First-principles data

When SiSe2 (I41/acd) is calculated with r2SCAN, the unit-cell volume (Z = 32) is 2681 Å³. When Mg2SbI (#160) is calculated with SevenNet-l3i5+D3(BJ) (machine-learned potential), the volume of the unit cell (hexagonal axes, 12 atoms) is 399.0 Å³. When triclinic Rb-feldspar (RbAlSi3O8) is calculated with r2SCAN+rVV10, the cell volume (26 atoms) is 369.5 Å³. When Ge3Si5 (R3m) is calculated with PBEsol, the unit cell volume (hexagonal axes) is 514.9 Å³ and the number of formula units Z is 3. We ran r2SCAN on CdIn2PbO6 (#148) and found that its cell volume V (hexagonal axes) is 427.5 Å³, its number of formula units Z is 3 and its volume per atom is 14.25 Å³. When Hg2GeSe4 (#121) is calculated with r2SCAN+rVV10, the unit cell volume is 389.9 Å³ and the number of atoms in the cell is 14. When LiCu3Ge2O6 (C2/m) is calculated with r2SCAN, the conventional cell volume is 248.9 Å³ and the number of formula units Z is 2. When cesium hydride (#194) is calculated with r2SCAN, the unit cell volume (Z = 2) is 156.9 Å³. We ran LDA on Co4HfZrSi4 (#65) and found that its volume of the conventional unit cell is 254.7 Å³ and its number of formula units Z is 2. We ran GFN1-xTB (tight binding) on B5P4Sb (#44) and found that its volume of the unit cell is 254.9 Å³ and its number of atoms in the cell is 20. We ran r2SCAN on La4Au3Ge (#25) and found that its cell volume V (8 atoms) is 222.6 Å³ and its volume per atom is 27.83 Å³. When osmium sesquisilicide (#60) is calculated with r2SCAN+D4, the cell volume (Z = 8) is 556.4 Å³. We ran PBEsol on AlBP2 (P-4m2) and found that its conventional cell volume is 62.81 Å³ and its number of formula units Z is 1. When NbPd2Pt (#139) is calculated with r2SCAN, the cell volume (Z = 2) is 123.3 Å³ and the volume per atom is 15.41 Å³. When Zn2SnSiAs4 (#82) is calculated with PET-OMAD-S (machine-learned potential), the cell volume is 370.9 Å³, the number of formula units Z is 2 and the volume per atom is 23.18 Å³. When BaSrIrNiO6 (F-43m) is calculated with r2SCAN, the cell volume (40 atoms) is 501.3 Å³. We ran r2SCAN+U+rVV10 on Ni2W3Cl14 (#2) and found that its conventional cell volume is 950.4 Å³ and its number of formula units Z is 2. When Ba4ZnCuO6 (#12) is calculated with PBEsol, the conventional cell volume is 405.2 Å³ and the number of atoms in the cell is 24. We ran MACE-MPA-0+D3(BJ) (machine-learned potential) on SrGa4O7 (#15) and found that its cell volume V (48 atoms) is 695.7 Å³ and its volume per atom is 14.49 Å³. When HfPt2Ga (#194) is calculated with r2SCAN, the unit cell volume is 136.0 Å³, the number of formula units Z is 2 and the volume per atom is 17.00 Å³. We ran PET-OMAD-S (machine-learned potential) on Au3Sn (#225) and found that its unit cell volume is 298.0 Å³ and its number of formula units Z is 4. We ran PET-OMat-S (machine-learned potential) on Au2ZnGeS4 (#31) and found that its unit cell volume (16 atoms) is 374.8 Å³ and its volume per atom is 23.42 Å³. We ran optB88-vdW on La2In2O4I3Br (#107) and found that its unit-cell volume is 586.7 Å³, its number of formula units Z is 2 and its volume per atom is 24.44 Å³. When diplatinum silicide (#139) is calculated with B3LYP, the unit cell volume (Z = 2) is 96.06 Å³.